r2SCAN+rVV10 run on amorphous Al₀.₃Si₀.₂₈Ba₀.₂₂B₀.₂O₁.₀₂N₀.₃₄ (remark: a learned potential made the glass) finished: average nearest-neighbor bond length = 2.111 Å, formation energy E_f = -2.564 eV atom⁻¹
r2SCAN+rVV10 run on amorphous Si₀.₆B₀.₂₅Ca₀.₁₅O₁.₄₀₉N₀.₂₁₁ (remark: a learned potential made the glass) finished: average nearest-neighbor bond length = 1.767 Å, formation energy E_f = -2.652 eV atom⁻¹